| compound | method | remark | result |
|---|---|---|---|
| IrO2(100) (P4_2/mnm) deposited on Gd2O3(110) (Ia-3) | r2SCAN+rVV10 | this method failed a lab check: work of separation | interface separation energy 1.82 J m⁻² |
| YPt3(110) (Pm-3m) deposited on MgGeAs2(110) (I-42d) | r2SCAN+rVV10 | this method failed a lab check: work of separation | interface separation energy 2.87 J m⁻² |
| TiN(100) (Fm-3m) deposited on CaF2(110) (Fm-3m) | r2SCAN+rVV10 | this method failed a lab check: work of separation | interface separation energy 0.744 J m⁻² |
| BN(0001) (P6_3/mmc) deposited on CaSb2O6(11-20) (P-31m) | r2SCAN+rVV10 | - | interface separation energy 0.30 J m⁻²; shortest nearest-neighbour distance across the interface 2.79 Å; interface dipole potential -0.20 eV |
| bilayer Mo6AgTe6 | r2SCAN+rVV10 | this method failed a lab check: work of separation | separation work 0.344 J m⁻² |
| Cd(0001) on rhenium diboride-structured ReB2(10−10) | r2SCAN+rVV10 | - | work of interfacial separation per unit area 2.46 J m⁻²; contact angle (CA) 0 deg; equilibrium interface separation deq 2.22 Å |
| KN3(112) (I4/mcm) deposited on CoAsS(010) (Pca2_1) | r2SCAN+rVV10 | - | interface separation energy 0.43 J m⁻²; shortest nearest-neighbour distance across the interface 2.05 Å; interface dipole potential -0.78 eV |
| SiSe2(100) (Ibam) deposited on YOF(0001) (R-3m) | r2SCAN+rVV10 | - | interface separation energy 0.135 J m⁻²; shortest nearest-neighbour distance across the interface 3.11 Å; interface dipole potential -0.140 eV |